{"compound": "La3YSe6", "space_group": "R-3", "method": "r²SCAN+rVV10", "hole effective mass in the ab plane [mₑ]": 1.2, "m*h,∥c [mₑ]": 3.3}
{"compound": "K2BP2O8", "space_group": "I-42d", "method": "r2SCAN", "heat of formation [eV atom⁻¹]": -2.33}
{"compound": "CuZn2AlS4", "space_group": "I-42m", "method": "r2SCAN", "computed Eg^dir [eV]": 2.19}
{"compound": "AlAs3S5Cl4", "space_group": "P21/m", "method": "HSE06", "computed band-gap energy [eV]": 3.13}
{"compound": "BaCuZn", "space_group": "C2/m", "method": "r2SCAN", "atomic volume [Å3/atom]": 25.1}
{"compound": "MgIn2Ga6", "space_group": "P6/mmm", "method": "r2SCAN", "interband imaginary permittivity ε″ at 0.5 eV": 98, "interband imaginary permittivity ε″ at 0.75 eV": 70, "interband imaginary permittivity ε″ at 1 eV": 47, "interband imaginary permittivity ε″ at 1.25 eV": 38, "interband imaginary permittivity ε″ at 1.5 eV": 37, "interband imaginary permittivity ε″ at 2 eV": 37}
{"compound": "CoHfS3", "space_group": "P21/m", "method": "r²SCAN+rVV10", "atomic volume [Å3/atom]": 20.9}
{"compound": "K2SrNiN6O12", "space_group": "Fm-3", "method": "r2SCAN", "largest on-site spin moment [Bohr magnetons]": 1.477}
{"compound": "MgGa4O7", "space_group": "C2/c", "system": "at 300 K", "method": "r2SCAN", "median phonon mean free path for heat conduction [nm]": 33, "median group velocity of heat-carrying phonons [km/s]": 2.8, "median relaxation time of heat-carrying phonons [ps]": 11}
{"compound": "LaZnGa", "space_group": "P63/mmc", "method": "r2SCAN", "ρλ along the worst axis [×10⁻¹⁶ Ω m²]": 38.9}
{"compound": "Mn2RhTe6", "space_group": "P-31m", "method": "r²SCAN+rVV10", "maximum sphere-projected spin moment [Bohr magnetons]": 3.60}
{"compound": "Pm-3m NbIr3(110) on R3m BaTiO3(11-20)", "method": "r²SCAN+rVV10", "shortest interfacial contact distance [angstrom]": 1.93, "interfacial dipole energy [eV]": 0.45}
{"compound": "Ti4VN4", "space_group": "I4/m", "method": "r2SCAN", "slope of ln(magnetic moment) vs. ln(volume)": 3.62, "bulk modulus under hydrostatic loading [GPa]": 228}
{"compound": "Ca2MgAsP", "space_group": "Cmc21", "method": "r2SCAN", "heat of formation [eV atom⁻¹]": -1.25}
{"compound": "cubic ZnS (100)/ZnSiAs2 (100) stack, fit 3", "method": "HSE06", "remark": "not checked against measurements", "VBM of the film relative to the substrate [eV]": -1.10, "CBM of the film relative to the substrate [eV]": 0.62}
{"compound": "W2Ru3Co3", "space_group": "P-6m2", "system": "substitutional molybdenum on the tungsten site (site 2 of 2), 1 in 6", "method": "r²SCAN+SOC", "N(E) within ~0.4 eV of EF [states/eV per atom]": 0.827}